Computed values

MgZnS2 (P3m1) by r²SCAN => electron polaron coupling constant α 0.724, polaronic binding energy of a conduction electron 34 meV, electron polaron effective mass 0.26 m_e, Fröhlich coupling constant α for holes 1.59, polaron binding energy E_p (holes) 75 meV, m* (hole polaron) 1.8 m_e